Calculated properties

1. orthorhombic CrSiZr in Pnma, orthorhombic: DFT (r2SCAN) total magnetic moment per formula unit 0.00 Bohr magnetons
2. cubic AlGa₃ in Pm3̄m, cubic: DFT (r2SCAN) magnetic moment 0.00 μB/formula unit
3. NaBaCdGaS4 in I-4: DFT (r2SCAN) magnetic moment 0.00 μB per formula unit
4. CrBr2 in P42/mnm: DFT (r2SCAN) magnetic moment 4.00 μB/formula unit
5. monoclinic BiBr₃La₂O₃ in P2₁/m, monoclinic: r²SCAN+D4 net magnetic moment 0.00 μB per formula unit
6. tetragonal FK₃O₈Ta₂Tc in P4/mmm, tetragonal: DFT (r2SCAN) magnetic moment 0.00 μB/formula unit
7. cubic BiRhV in F4̄3m, cubic: r²SCAN+rVV10 total spin moment 0.00 μB per formula unit
8. hexagonal CsO₆Se₂Y in P6₃mc, hexagonal: DFT-PBE magnetic moment 0.00 μB per formula unit
9. orthorhombic Bi₃I₂LiO₄ in Amm2, orthorhombic: r²SCAN+rVV10 total magnetic moment 0.00 μB per formula unit
10. HfTaTi2O8 in Pmmm: DFT (r2SCAN) (remark: another spin order may be lower) magnetic moment per formula unit 0.93 μB
11. tetragonal H₂InRh₂ in I4/mmm, tetragonal: r²SCAN+rVV10 net magnetic moment 0.00 μB per formula unit
12. CeNi2Al3 in P6/mmm: r²SCAN+D3 (remark: in its own antiferromagnetic order) total spin moment 0.00 μB per formula unit
13. rhombohedral C₄Y₂Zr₃ in R3̄m, rhombohedral: DFT (r2SCAN) total magnetization 0.00 μB per formula unit
14. rhombohedral praseodymium orthoaluminate in R3̄c, rhombohedral: r²SCAN+rVV10 (remark: 4f moments left out) total magnetic moment 0.00 μB per formula unit
15. antiperovskite Co₃NZn: DFT-PBEsol net magnetic moment 2.86 μB per formula unit
16. monoclinic CaCuNiTe₃ in P2₁/m, monoclinic: DFT (r2SCAN) (remark: the magnetic order is undecided) magnetic moment 0.13 μB/formula unit
17. Eu2AlH7 in C2/c: DFT (r2SCAN) net magnetic moment 14.0 μB per formula unit
18. tetragonal Fe₃InRh₄ in P4/mmm, tetragonal: DFT (r2SCAN) magnetic moment 13.38 μB/formula unit
19. triclinic BaC₂W in P1, triclinic: r²SCAN+rVV10 (remark: the magnetic order is undecided) magnetic moment per formula unit 0.09 μB
20. orthorhombic CuLa₃Pt₂ in Cmcm, orthorhombic: r²SCAN+rVV10 net magnetic moment 0.00 μB/formula unit
21. CrTi5ZrN7 in R3m: r²SCAN-L (remark: another spin order may be lower) magnetic moment per formula unit 2.20 μB
22. Nb3W2B6 in Cmmm: DFT (r2SCAN) magnetic moment 0.00 μB per formula unit
23. cubic MgMn₂S₄ in Fd3̄m, cubic: DFT-PBE (remark: another spin order may be lower) total magnetic moment 4.03 μB per formula unit
24. cubic Ac₂NaO₆Re in Fm3̄m, cubic: DFT (r2SCAN) magnetic moment per formula unit 2.0 μB